DFT results

## GeSiO₄ (#14)
DFT-r2SCAN results
unit cell volume: 102.5 Å³
number of formula units Z: 2
volume per atom: 8.545 Å³

## V3Al (Pm-3n)
HISS results
remark: doubtful
unit cell volume: 108.7 Å³
number of formula units Z: 2

## Mg2TiGeO6 (R3)
rigid-ion Morse (force field) results
unit cell volume (hexagonal axes): 307.3 Å³
number of atoms in the cell: 30

## CoPtFe (#107)
PET-OMat-S (machine-learned potential) results
unit cell volume (6 atoms): 77.88 Å³

## Li₉Mg₈Ni₂ (#65)
DFT-r2SCAN results
unit cell volume: 1377 Å³
number of atoms in the cell: 76
volume per atom: 18.12 Å³

## Mg5GaSn4 (P4/mmm)
DFT-r2SCAN results
unit cell volume: 224.8 Å³
number of atoms in the cell: 10

## Li₅Tl₄Ag₄Zn₂In₅S₂₀ (#82)
r²SCAN+rVV10 results
unit cell volume (Z = 2): 1856 Å³

## quartz (silica) (#154)
rigid-ion Morse (force field) results
unit cell volume (Z = 3): 114.1 Å³

## cobalt phosphoselenide (#198)
DFT-PBEsol results
unit cell volume (Z = 4): 168.4 Å³
volume per atom: 14.03 Å³

## HgSnGaF₆ (#143)
rVV10 results
unit cell volume: 132.9 Å³
number of formula units Z: 1

## GaAl2P2As (I-4m2)
DFT-r2SCAN results
unit cell volume: 254.0 Å³
number of formula units Z: 2
volume per atom: 21.17 Å³

## La₆Rh₃Au (#11)
DFT-r2SCAN results
unit cell volume: 594.0 Å³
number of atoms in the cell: 20
volume per atom: 29.70 Å³

## MgSnZn₂O₄ (#12)
SevenNet-0 (machine-learned potential) results
unit cell volume (Z = 2): 194.4 Å³

## ZrPd₃B (#221)
DFT-PBEsol results
unit cell volume (Z = 1): 73.73 Å³

## Hg2SiGeO6 (R-3)
PBEsol+D3 results
unit cell volume (hexagonal axes, 30 atoms): 302.8 Å³

## V₁₂Zn₃Si (#47)
DFT-r2SCAN results
unit cell volume: 214.1 Å³
number of formula units Z: 1
volume per atom: 13.38 Å³